formula & symmetry & theory & surface-to-bulk band gap ratio (semilocal DFT) [%] \\
\hline
rock-salt PbTe & Fm-3m & derived from a search for surface states (r2SCAN+rVV10) & 94 \\